Simulation summary

Formula, Space group, Case, Theory, Remark, Result, measured
I-42d CuGaS2(103) covered by I-42d CuInS2(103), -, -, DFT-HSE06, not checked against measurements, valence offset (film less substrate) 0.06 eV; conduction offset (film less substrate) -0.93 eV, -
SrCa4Te5, "I4/mmm, #139", temp. 600 K, r²SCAN+rVV10, -, lattice thermal conductivity within one 100 nm grain (a) 2.8 W/(m K); lattice thermal conductivity within one 100 nm grain (b) 2.8 W/(m K); lattice thermal conductivity within one 100 nm grain (c) 1.6 W/(m K), -
MgMoNi2C, "P4/mmm, #123", -, DFT-PBEsol, -, net moment 0.3 μB/atom, -
palladium(IV) fluoride, "Fdd2, #43", point defect H_i, r²SCAN with HSE06 band edges, -, unpaired electrons (charge +1) 0.00; unpaired electrons (charge 0) 1, -
hcp elemental gadolinium, "P63/mmc, #194", -, DFT-r2SCAN, -, bulk modulus 38 GPa, bulk modulus 38.3 GPa (measurement temperature between 1 and 300 K)
LiMg2In3, "P4/mmm, #123", -, DFT-PBEsol, -, bulk modulus 40 GPa, -
As2SO6, "P21212, #18", point defect As_i, r²SCAN+rVV10 with HSE06 band edges, further charges may be stable, unpaired electrons (charge +3) 0.00; unpaired electrons (charge +2) 1; unpaired electrons (charge +1) 0.00; unpaired electrons (charge 0) 1; unpaired electrons (charge -1) 0.00; unpaired electrons (charge -2) 1, -
Cs4PuBr6, "Cmce, #64", -, r²SCAN+U, -, magnetisation 0.14 T, -
Sr2Ni, "C2/m, #12", -, r²SCAN+rVV10, -, nearest neighbours (Ni–Ni) 2.29 Å; nearest neighbours (Sr–Ni) 2.97 Å, -
LaPdAl2, Cmcm, -, DFT-r2SCAN, -, elastic constant (C44) 41.1 GPa; elastic constant (C55) 16.4 GPa; elastic constant (C66) 40.3 GPa, -
zinc blende manganese monosulfide, -, -, DFT-r2SCAN, -, net moment 0.0 μB/atom, -
Ag2CdSnSeS3, "Cm, #8", -, r²SCAN+rVV10, -, hole mass (along b) 0.35 m_e; hole mass (at 5° from the normal to the ab plane) 1.0 m_e; hole mass (at 5° from a) 3.1 m_e, -
Zn3Po2Se, Cc, -, r²SCAN+rVV10, -, energy of formation -0.4 eV/atom, -
Ba2AlUS6, "Fm-3m, #225", -, DFT-HSE06, -, calculated band gap 1.6 eV, -
ThP2N4, "C2, #5", -, r²SCAN + spin-orbit coupling, -, valence spin splitting 15 meV; valence spin splitting coefficient α 0.21 eV Å; conduction spin splitting 7 meV; conduction spin splitting coefficient α 0.15 eV Å, -
rammelsbergite (nickel diarsenide), -, -, DFT-r2SCAN, -, mean Bader basin volume (Ni) 11.6 Å³; mean Bader basin volume (As) 18.6 Å³, -
Rb2MnCl6, "Fm-3m, #225", -, r²SCAN+U+rVV10 shifted to the HSE06 gap, -, direct absorption at 589 nm 0.014 per μm; efficiency of an ideal solar cell 0.5 μm thick by direct absorption 12.0 %, -
Ba3Mg2Cu2P4, "P-3m1, #164", temp. 600 K, DFT-r2SCAN, -, lattice thermal conductivity (a) 1.4 W/(m K); lattice thermal conductivity (b) 1.4 W/(m K); lattice thermal conductivity (c) 1.1 W/(m K), -
BaSr3Pd (100), "I4mm, #107", 6.0-Å-thick slab, PET-OMAD-S (machine-learned potential), -, surface energy 0.3 J/m2, -
In2Ti3S8, C2/m, -, DFT-r2SCAN, -, elastic constant (C46) -11.7 GPa, -
LaMgCu4Al2, "R-3m, #166", -, DFT-r2SCAN, -, mean Bader basin volume (La) 23.8 Å³; mean Bader basin volume (Mg) 5.8 Å³; mean Bader basin volume (Cu) 21.2 Å³; mean Bader basin volume (Al) 11.8 Å³, -
LiAgPb2Br6, R3, -, r²SCAN+rVV10 shifted to the HSE06 gap, -, refractive index at 589 nm (across c) 2.22; refractive index at 589 nm (along c) 2.17, -
Zr5SnGe2, "I4/mcm, #140", -, DFT-r2SCAN, -, interband ε2 (0.5 eV) 77; interband ε2 (0.75 eV) 37; interband ε2 (1 eV) 24; interband ε2 (1.25 eV) 18; interband ε2 (1.5 eV) 16; interband ε2 (2 eV) 16, -
10H-SiC, P3m1, "P on Si's site, site 1c at 2/3 1/3 0.7", r²SCAN with HSE06 band edges, -, transition level above valence band (+1/0) 2.84 eV; transition level below conduction band (+1/0) 0.06 eV, "SiC (6H, P63mc): defect level below the conduction band 70 meV, or 0.07 eV (for P, donor, one of two levels), defect level below the conduction band 85 meV (for P, donor, one of two levels)"